Calculated properties

Task: estimate the LDA result for PbH3F2NOS [P-1] (at 0.5 GPa).
Answer: calculated E_gap 4.08 eV

Task: estimate the HLE16 result for BaO3 [Aea2] (at 2.5 GPa).
Answer: calculated E_gap 3.48 eV

Task: estimate the an optimally tuned hybrid with spin-orbit coupling result for Mg2CdZn2S5 [Imm2].
Answer: calculated E_gap 3.90 eV

Q: What does LDA give for arsenopyrite-type IrN2 (+0.75% uniaxial strain along [100])?
A: The calculated E_gap is 0.39 eV.

Q: What does HSE06 give for RaSrMgWO6 [F-43m]?
A: The calculated E_gap is 4.34 eV.

Task: estimate the PBE0 result for Ca5Ga6O14 [Cmc2_1].
Answer: calculated E_gap 5.63 eV

Task: estimate the LDA+SOC result for YIn2AlN4 [Pmm2].
Answer: calculated E_gap 0.84 eV

Task: estimate the HSE06 result for HgZn3S2Se2 [Pm] (+1% uniaxial strain along [100]).
Answer: calculated E_gap 1.78 eV

Task: estimate the HSE06 result for MnFe2(PO4)3 [C2/c].
Answer: calculated E_gap 2.25 eV

Task: estimate the DD-r²SCANH with spin-orbit coupling result for AlTeBr [Pbca].
Answer: calculated E_gap 4.39 eV

Task: estimate the HSE06 result for Rb2Sn2SeS2 [C2/m].
Answer: calculated E_gap 0.87 eV

Q: What does HSE06 give for Rb2ThBr4Cl2 [C2/m]?
A: The calculated E_gap is 5.36 eV.